Simulation summary

Bi2SO5 (P1), at 7.5 GPa by HSE06+BSE => E_B of the lowest-lying direct exciton 0.351 eV, lowest optically allowed excitonic transition energy 3.741 eV, refractive index at 589 nm including excitonic effects 2.485